DFT results

Q: What does r2SCAN with HSE06's opening give for a-SiO2/largely crystalline HfO2 with a mixed BeO_x–VO_x layer (50% Be, 50% V) (remark: a learned potential made the glass)?
A: The computed slab band gap is 3.040 eV.